formula & symmetry & case & functional & remark & result \\
\hline
orthorhombic Sc₃Se₂S(100) surface & #71 & 9.4 Å film & r2SCAN+SOC & - & work function Φ 3.01 eV \\
triclinic MnGa₂TeS₃ & #1 & - & r2SCAN and HSE06 & signs depend on the cell's orientation & piezoelectric coefficient d11 -1.6 pC/N; piezoelectric coefficient d12 0.8 pC/N; piezoelectric coefficient d13 0.0 pC/N; piezoelectric coefficient d14 1.8 pC/N; piezoelectric coefficient d15 0.4 pC/N; piezoelectric coefficient d16 -0.2 pC/N \\
trigonal Ta₅Mo₄ & #164 & - & r2SCAN & - & R at λ = 450 nm 53 %; R at λ = 550 nm 55 %; R at λ = 633 nm 56 %; R at λ = 650 nm 56 % \\
jadarite (NaLiHSiB₃O₈) & - & - & HSE06 & - & B0 56 GPa \\
orthorhombic Sr₆Al₂Sn & #71 & - & r2SCAN & - & net spin moment 0.05 μB per atom \\
cubic PdAg₃ & #221 & - & r2SCAN & - & interband ε2 at 0.5 eV 1.3; interband ε2 at 0.75 eV 2.3; interband ε2 at 1 eV 13; interband ε2 at 1.25 eV 10; interband ε2 at 1.5 eV 12; interband ε2 at 2 eV 10 \\
Ti5Te4 & I4/m & Li substituting for Ti (7-fold site), 1 in 15 & PET-OMat-S (machine-learned potential) & - & ΔE_sub 0.06 eV \\
BaPd2Bi2 & P21/m & - & r2SCAN+rVV10 & - & R at λ = 450 nm 33 %; R at λ = 550 nm 38 %; R at λ = 633 nm 54 %; R at λ = 650 nm 55 % \\
tetragonal La₂TiPt₄Ga₃ & #115 & - & r2SCAN & - & ρλ along the worst axis 119 ×10⁻¹⁶ Ω m² \\
tetragonal CsAgMgTe₂ & #119 & - & r2SCAN+rVV10 & - & distance to the convex hull 0.0 meV/atom; cohesive energy of the solid 3.10 eV atom⁻¹; mass per unit volume 5.26 g/cc; E_form (SOC) -0.938 eV atom⁻¹ \\
monoclinic TiFePt₃ & #15 & - & r2SCAN & - & abs(m_spin) on Ti (SOC) 0.24 μB; abs(m_spin) on Fe (SOC) 3.22 μB; abs(m_spin) on Pt (SOC) 0.17 μB; net μ_spin (SOC) 3.30 μB per formula unit \\
La4In5S13 & Pbam & - & r2SCAN & - & 5d-projected local density of states at the Fermi level per eV per lanthanum atom 0.15; 4f-projected local density of states at the Fermi level per eV per lanthanum atom 0.036; 5s-projected local density of states at the Fermi level per eV per indium atom 0.18; 5p-projected local density of states at the Fermi level per eV per indium atom 0.034; 3p-projected local density of states at the Fermi level per eV per sulfur atom 0.048 \\
tetragonal Y₅IrIn₄ & #123 & - & r2SCAN & - & B0 70 GPa \\
monoclinic MgSbSe₂I(100) surface & #12 & 19.8 Å film & HSEsol & - & CBM depth below vacuum 4.43 eV \\
CaEu3N2H2 & Cm & - & r2SCAN & - & V/N 17.0 Å³/atom \\
HgCd2O3 & R-3m & Hg on Cd's site & HSE06 & - & (0/+1) defect level above the top of the valence band 0.25 eV; (0/+1) defect level below the bottom of the conduction band 1.06 eV \\
orthorhombic Zn₄Te₃S & #26 & - & r2SCANh & - & V/N 26.1 Å³/atom \\
tetragonal Sc₅IrGa₂ & #140 & - & r2SCAN & - & interband ε2 at 0.5 eV 73; interband ε2 at 0.75 eV 62; interband ε2 at 1 eV 41; interband ε2 at 1.25 eV 33; interband ε2 at 1.5 eV 22; interband ε2 at 2 eV 14 \\
orthorhombic perovskite PrInO₃ & - & indium self-interstitial (Inᵢ) & r2SCAN with HSE06 band edges & further charges may be stable & zero-phonon line (ZPL) for hole capture at q = +1 2.81 eV; relaxation energy for hole capture in charge state +1 1.07 eV; average phonon energy for hole capture in charge state +1 46 meV; classical activation energy for non-radiative capture of a hole by the defect with charge +1 0.70 eV; PL band maximum ħω_max for radiative capture of a VBM hole in charge state +1 1.73 eV; full width at half maximum of the emission band at 300 K for hole capture at charge +1 0.62 eV \\
NaSbO2F2 & P21/c & - & HSE06 & - & theoretical VBM–CBM gap 4.54 eV \\
tetragonal Ba₂SnBi₂ & #127 & - & PBEsol & without LO-TO splitting & highest Γ-point phonon frequency 115 1/cm \\
orthorhombic K₂PbTe₂ & #36 & - & HSE06 & - & theoretical direct gap Eg^dir 1.70 eV \\
orthorhombic KLiNp₂Se₄ & #63 & - & r2SCAN+rVV10 & - & band center ε_4p − E_VBM of occupied Se states -2.99 eV \\
monoclinic Sr₄IrGa & #15 & - & r2SCAN & - & density of states at the Fermi level 0.34 per eV per atom \\